Calculated properties

| Formula | Symmetry | Case | Functional | Remark | Result |
|---|---|---|---|---|---|
| Sr2PrInTe5 | Cmc21, No. 36 | - | r²SCAN+rVV10 | - | electron effective mass in the lightest direction 0.17 m_e; effective electron mass m_n* in the direction of largest mass 10.97 m_e; m*_DOS,e 0.55 m_e; energy of the next band above the CBM at the same k-point, relative to the CBM 0.23 eV; minimum interband spacing to the next-higher band over near-edge electron states 0.16 eV; absolute CBM offset between spin channels 0.00 eV |
| Fe5Ga2Si | I4/mmm, No. 139 | (100) surface, top layer Fe5Ga2Si, then Fe5Ga2Si | r2SCAN meta-GGA | - | E_surf 1.73 J/m^2 |
| RuIr6Cu | P4/mmm, No. 123 | - | r2SCAN meta-GGA | - | electric field gradient V_zz at Ru -0.68 ×10²¹ V/m²; electric field gradient asymmetry η at the ruthenium nucleus 0.00; size of the Ru NMR quadrupolar coupling C_Q 7.62 MHz; frequency of the uppermost Ru NQR line 2.28 MHz; electric field gradient V_zz at Cu 1.75 ×10²¹ V/m²; electric field gradient asymmetry η at the copper nucleus 0.00 |
| Y8As3Te4Se | R-3m, No. 166 | - | r²SCAN+rVV10 | - | tellurium 5s band centre (filled states only, Fermi level at zero) -12.54 eV; Te 5p orbital occupancy per atom 4.6; tellurium 5p band centre (filled states only, Fermi level at zero) -4.15 eV; Se 4p orbital occupancy per atom 4.6; selenium 4p band centre (filled states only, Fermi level at zero) -5.17 eV |
| TaNb2As | I-4, No. 82 | - | r2SCAN meta-GGA | - | As 4p orbital occupancy per atom 3.5; arsenic 4p band centre (filled states only, Fermi level at zero) -4.99 eV |
| CsLaMo2O8 | P-3m1, No. 164 | - | HSE06 hybrid DFT | - | theoretical band gap 5.65 eV |
| Sn4Se3Te | Cmmm | - | TASK | - | theoretical band gap 0.00 eV |
| apatite-type Ca5V3O12Cl | - | - | r2SCAN meta-GGA | - | V 3d orbital occupancy per atom 3.0; occupied V 3d band center relative to the valence band maximum -2.76 eV; O 2p orbital occupancy per atom 5.0; occupied O 2p band center relative to the valence band maximum -1.65 eV; Cl 3p orbital occupancy per atom 5.8; occupied Cl 3p band center relative to the valence band maximum -1.45 eV |
| MgPdGa5 | P4/mmm, No. 123 | - | r2SCAN meta-GGA | - | stiffness coefficient c11 114 GPa; stiffness coefficient c12 43.4 GPa; stiffness coefficient c13 73.7 GPa; stiffness coefficient c33 85.7 GPa; stiffness coefficient c44 21.4 GPa; stiffness coefficient c66 8.2 GPa |
| Y4N2Se2S | C2/m, No. 12 | - | r2SCAN meta-GGA | - | F_vib(50 K) 43 meV per atom; F_vib(100 K) 41 meV per atom; F_vib(200 K) 25 meV per atom; F_vib(298 K) 1 meV per atom; F_vib(600 K) -116 meV per atom; F_vib(1000 K) -328 meV per atom |
| Sr3YCoO6 | R-3c, No. 167 | - | r²SCAN+U | - | electron band mass 7.90 m_e |
| V5W4Pd | P4/mmm, No. 123 | - | r²SCAN+SOC | - | magnetization due to electron spin 0.13 T |
| Ca3Au2As | P-3m1, No. 164 | - | r2SCAN meta-GGA | - | unscreened Drude ħω_p 3.81 eV; minimum unscreened ħω_p over polarizations 3.63 eV; position of the lowest plasmon resonance 11.47 eV; fraction of incident sunlight absorbed by an opaque specimen 47 %; T_vis of a 10 nm film 26 %; width of the photon-energy range with hyperbolic dispersion 0.00 eV |
| Hg2Cr2O8·H2O | C2/c | electrons | HSE06+SOC | - | S at carrier concentration 1e+18 cm⁻³ and T = 600 K -764 uV/K; S at carrier concentration 1e+19 cm⁻³ and T = 600 K -565 uV/K; S at carrier concentration 1e+20 cm⁻³ and T = 600 K -366 uV/K; S at carrier concentration 1e+21 cm⁻³ and T = 600 K -166 uV/K |
| BaLaF5 | P4/mmm, No. 123 | - | r2SCAN meta-GGA | - | bulk-to-shear modulus ratio 2.18; longitudinal wave speed c_L 4.91 km/s; sound velocity v_T (shear mode) 2.62 km/s; average elastic wave velocity v_m 2.93 km/s; Debye temp. 349 K; theoretical minimum κ_L 0.91 W/m-K |
| Fe2(PO4)3 | R-3c | - | r²SCAN+U | - | distance between the nearest phosphorus and oxygen atoms 1.52 angstrom; distance between the nearest iron and oxygen atoms 1.98 angstrom |
| KCuSbCl6 | P1 | - | r²SCAN+rVV10 | - | heat of formation -1.23 eV per atom |
| HfTi3C4 | Pm-3m, No. 221 | - | r2SCAN meta-GGA | - | heat of formation -0.95 eV per atom |
| Ru2Si/silicon (110) contact, with Pd segregation | - | - | r2SCAN meta-GGA | - | γ_int -0.48 J/m^2 |
| Ga2GeTe | Fdd2 | I-4 order | HSE06 hybrid DFT | - | theoretical band gap 1.04 eV |
| ScInTe3 | Cmc21, No. 36 | - | HSE06 hybrid DFT | - | theoretical minimum direct band gap 1.27 eV; theoretical E_g (with SOC) 0.86 eV; theoretical direct band gap with SOC 0.98 eV |
| Y5Ge2Sb2 | Cmce, No. 64 | - | r²SCAN+rVV10 | - | N(E_F) 0.77 per eV per atom |
| fluorite-type nickel disilicide (110) deposited on rock-salt mercury polonide (110) | - | - | r²SCAN+rVV10 | - | shortest film–substrate distance 2.67 angstrom |
| ScGeSi (Si fraction 0.267) | Cmcm, No. 63 | random-alloy phase | r2SCAN meta-GGA | - | atomic volume 18.8 Å3/atom |
| Sc3Ni2In4 | P-6, No. 174 | neutral vacancy on the nickel sublattice (9-fold site), 27-site supercell | GGA-PBEsol | - | density of states within about 0.4 eV of the Fermi energy 0.499 states/eV per atom |
| Y2Ni3RuGa4 | P-4m2 | - | r2SCAN meta-GGA | metallic, and in good metals electrons carry most of the heat | bulk-to-shear modulus ratio 3.09; longitudinal wave speed c_L 4.92 km/s; sound velocity v_T (shear mode) 2.34 km/s; average elastic wave velocity v_m 2.63 km/s; Debye temp. 308 K; theoretical minimum κ_L 0.83 W/m-K |
| Ce3AmZr4O14 | R-3m, No. 166 | - | r²SCAN+U | - | magnetic moment per atom 0.41 μ_B/atom |
| GeS2 | P42/nmc, No. 137 | (001) surface, top layer S, then Ge | r²SCAN+rVV10 | - | E_surf 0.16 J/m^2 |
| Ba2Ni7F18 | P-1, No. 2 | - | r²SCAN+U and HSE06 | - | total (electronic + ionic) dielectric constant 6.9 |
| Pb2CrTaO6 | Fm-3m, No. 225 | - | r²SCAN+U | - | absolute local spin moment on Cr including SOC 2.40 μ_B |
| BaNi2(PO4)2 | R-3, No. 148 | - | r²SCAN+U | - | F_vib(50 K) 85 meV per atom; F_vib(100 K) 83 meV per atom; F_vib(200 K) 75 meV per atom; F_vib(298 K) 60 meV per atom; F_vib(600 K) -17 meV per atom; F_vib(1000 K) -173 meV per atom |
| U3Fe2Ge7 | Cmmm, No. 65 | - | r2SCAN meta-GGA | - | real part of the dielectric constant at a wavelength of 633 nm 2.1; imaginary part of the relative permittivity at 633 nm 22 |